{"formula": "TaNbCrRu", "sg": "P4mm", "xc": "DFT-HSE06", "wavenumber of the lowest-lying optical phonon at the Brillouin zone centre (negative if imaginary) [cm-1]": 117.3}
{"formula": "KLiZrF6", "sg": "P312, No. 149", "xc": "r²SCAN+D3(BJ)-ATM", "wavenumber of the lowest-lying optical phonon at the Brillouin zone centre (negative if imaginary) [cm-1]": 89.94, "ε∞ (isotropic average)": 1.967, "zero-frequency electronic refractive index (directional average)": 1.403, "double refraction (ne − no)": -0.029}
{"formula": "Na2Fe2OS2", "sg": "I4/mmm", "xc": "DFT-r2SCAN", "wavenumber of the lowest-lying optical phonon at the Brillouin zone centre (negative if imaginary) [cm-1]": 44.95}
{"formula": "Mn3Ni2", "sg": "Immm, No. 71", "xc": "DFT-HSE06", "remark": "doubtful", "wavenumber of the lowest-lying optical phonon at the Brillouin zone centre (negative if imaginary) [cm-1]": -230.6}
{"formula": "Lu2CN2O2", "sg": "P-3m1", "xc": "DFT-r2SCAN", "wavenumber of the lowest-lying optical phonon at the Brillouin zone centre (negative if imaginary) [cm-1]": 93.89}
{"formula": "InSn", "sg": "P4/mmm, No. 123", "case": "at 2 GPa", "xc": "DFT-PBEsol", "wavenumber of the lowest-lying optical phonon at the Brillouin zone centre (negative if imaginary) [cm-1]": 27.77}
{"formula": "BaAgZnIn", "sg": "R3m, No. 160", "xc": "DFT-PBEsol", "wavenumber of the lowest-lying optical phonon at the Brillouin zone centre (negative if imaginary) [cm-1]": 62.22}
{"formula": "Ni2Al3", "sg": "I4/mmm, No. 139", "xc": "PET-OMat-S (machine-learned potential)", "wavenumber of the lowest-lying optical phonon at the Brillouin zone centre (negative if imaginary) [cm-1]": 146.3}
{"formula": "TiMo3S6Te2", "sg": "P3m1, No. 156", "xc": "rVV10", "wavenumber of the lowest-lying optical phonon at the Brillouin zone centre (negative if imaginary) [cm-1]": 15.96}
{"formula": "Mg2InGa3O8", "sg": "R-3m", "xc": "PET-OMAD-S (machine-learned potential)", "wavenumber of the lowest-lying optical phonon at the Brillouin zone centre (negative if imaginary) [cm-1]": 104.8, "average κL at 300 K [W/m·K]": 15.15, "phonon thermal conductivity κph in the plane normal to c at 300 K [W/m·K]": 12.60, "c-axis component of the lattice thermal conductivity tensor at 300 K [W/m·K]": 20.24, "directionally averaged lattice thermal conductivity at 300 K without isotope scattering [W/m·K]": 15.26}
{"formula": "RuNiP", "sg": "P-62m", "xc": "MACE-MPA-0 (machine-learned potential)", "wavenumber of the lowest-lying optical phonon at the Brillouin zone centre (negative if imaginary) [cm-1]": 75.87}
{"formula": "ScAs3S6", "sg": "R3m, No. 160", "case": "on the lattice of ScAs3Se6", "xc": "PET-OMAD-S+D3(BJ) (machine-learned potential)", "wavenumber of the lowest-lying optical phonon at the Brillouin zone centre (negative if imaginary) [cm-1]": 14.18}
{"formula": "AgTe2S", "sg": "Cm", "xc": "DFT-PBEsol", "wavenumber of the lowest-lying optical phonon at the Brillouin zone centre (negative if imaginary) [cm-1]": 54.69, "conduction-electron mean free path at 300 K [nm]": 2.611}
{"formula": "Co4Ni", "sg": "Immm", "case": "+2.4% biaxial strain in the (100) plane, other dimensions held", "xc": "MEAM (force field)", "wavenumber of the lowest-lying optical phonon at the Brillouin zone centre (negative if imaginary) [cm-1]": 120.7}
{"formula": "TiGe", "sg": "Cmcm, No. 63", "case": "on the lattice of ZrGe", "xc": "DFT-HSE06", "wavenumber of the lowest-lying optical phonon at the Brillouin zone centre (negative if imaginary) [cm-1]": -57.90}
{"formula": "WMoIrCo", "sg": "Pmmm, No. 47", "case": "+2.4% biaxial strain in the (001) plane, other dimensions held", "xc": "HISS", "wavenumber of the lowest-lying optical phonon at the Brillouin zone centre (negative if imaginary) [cm-1]": 110.5}
{"formula": "Sn2PtSSe5", "sg": "P3m1", "case": "at 2 GPa", "xc": "rVV10", "wavenumber of the lowest-lying optical phonon at the Brillouin zone centre (negative if imaginary) [cm-1]": 28.19}
{"formula": "PbHfSe3", "sg": "P-1, No. 2", "xc": "DFT-HSE06", "wavenumber of the lowest-lying optical phonon at the Brillouin zone centre (negative if imaginary) [cm-1]": 25.21}
{"formula": "BaLuO6I", "sg": "P312", "case": "+2% biaxial strain in the (0001) plane", "xc": "MACE-MPA-0 (machine-learned potential)", "wavenumber of the lowest-lying optical phonon at the Brillouin zone centre (negative if imaginary) [cm-1]": 78.86}
{"formula": "MgZrIrTl", "sg": "F-43m, No. 216", "xc": "CAM-B3LYP", "wavenumber of the lowest-lying optical phonon at the Brillouin zone centre (negative if imaginary) [cm-1]": 123.2}
{"formula": "PdIr2Si2", "sg": "P-3m1, No. 164", "xc": "DFT-HSE06", "wavenumber of the lowest-lying optical phonon at the Brillouin zone centre (negative if imaginary) [cm-1]": 121.0}
{"formula": "InB2NSb2", "sg": "P3m1, No. 156", "xc": "DFT (LDA)", "wavenumber of the lowest-lying optical phonon at the Brillouin zone centre (negative if imaginary) [cm-1]": 65.87}
{"formula": "K5BrI4", "sg": "I4/mmm", "xc": "DFT-PBEsol", "wavenumber of the lowest-lying optical phonon at the Brillouin zone centre (negative if imaginary) [cm-1]": 18.81, "ε∞ (isotropic average)": 2.886, "zero-frequency electronic refractive index (directional average)": 1.699, "double refraction (ne − no)": -0.003}
{"formula": "Ba4MgCd", "sg": "P4/mmm, No. 123", "xc": "SevenNet-0 (machine-learned potential)", "wavenumber of the lowest-lying optical phonon at the Brillouin zone centre (negative if imaginary) [cm-1]": 14.75}